MACE-MPA-0 (machine-learned potential) predicts that SrMg2P2O8 [R-3] has a cell volume (hexagonal axes, Z = 3) of 461.5 Å³.
DFT-PBE predicts that BI3Li4O2 [#8] has a cell volume of 1006 Å³ and a number of formula units Z of 4.
SevenNet-0 (machine-learned potential) predicts that FeSi-type ruthenium monosilicide has a cell volume (Z = 4) of 103.7 Å³.
PET-OMat-S (machine-learned potential) predicts that Nb2W3Sn [Cmmm] has a cell volume of 210.5 Å³, a number of atoms in the cell of 12 and a volume per atom of 17.54 Å³.
PET-MAD-S 1.6 (machine-learned potential) gives CuIn3 [#11] (remark: doubtful) a cell volume of 170.7 Å³, a number of formula units Z of 2 and a volume per atom of 21.33 Å³.
DFT (LDA) gives AsGa4Sb3 [#215] a cell volume of 210.9 Å³ and a number of formula units Z of 1.
SevenNet-0 (machine-learned potential) gives cubic germanium telluride a cell volume (Z = 4) of 216.9 Å³.
DFT-r2SCAN gives ThB2O5 [P21/c] a cell volume (32 atoms) of 323.8 Å³.
MS0 gives PbFCl-type cerium oxychloride a cell volume of 114.6 Å³, a number of atoms in the cell of 6 and a volume per atom of 19.10 Å³.
MACE-MPA-0 (machine-learned potential) predicts that Ca3MgMo4O16 [#5] has a cell volume (48 atoms) of 618.5 Å³.
r2SCAN+rVV10 gives Bi2Pb2RaSb2 [#166] a cell volume (hexagonal axes, Z = 3) of 774.9 Å³.
DFT-PBEsol gives Cd3PbSe4 [#47] a cell volume of 190.0 Å³, a number of formula units Z of 1 and a volume per atom of 23.75 Å³.
r2SCANh gives F6Na2O16SiW4Zn4 [#12] a cell volume of 757.0 Å³, a number of formula units Z of 2 and a volume per atom of 11.47 Å³.
DFT-r2SCAN predicts that LiNpRh2 [#123] has a cell volume (Z = 1) of 64.44 Å³ and a volume per atom of 16.11 Å³.
optB86b-vdW gives AgF6Fr2Ga [#225] a cell volume (Z = 4) of 706.2 Å³.
PET-OMat-S (machine-learned potential) predicts that Mo2NbSi6 [#21] has a cell volume of 250.6 Å³ and a number of atoms in the cell of 18.
PET-OMat-S (machine-learned potential) predicts that Na3LiAgCl3Br2 [Imm2] has a cell volume (20 atoms) of 466.2 Å³.
DFT-r2SCAN predicts that MoNiTi2 [#123] has a cell volume of 58.28 Å³ and a number of atoms in the cell of 4.
optB88-vdW gives downeyite (selenium dioxide) a cell volume of 362.4 Å³ and a number of formula units Z of 8.
r2SCAN+rVV10 gives BiRuTaO7 [C2] a cell volume (40 atoms) of 553.6 Å³ and a volume per atom of 13.84 Å³.
DFT (LDA) gives Ge4NbRu5 [#123] a cell volume of 137.2 Å³, a number of atoms in the cell of 10 and a volume per atom of 13.72 Å³.
r2SCAN+rVV10 gives Li2TeBr6 [R-3] a cell volume (hexagonal axes, 27 atoms) of 736.4 Å³.
PET-OMat-S (machine-learned potential) gives Mo2W [#139] a cell volume of 95.48 Å³ and a number of formula units Z of 2.
DFT-r2SCAN predicts that CsH5Na4 [#166] has a cell volume (hexagonal axes) of 504.9 Å³ and a number of atoms in the cell of 30.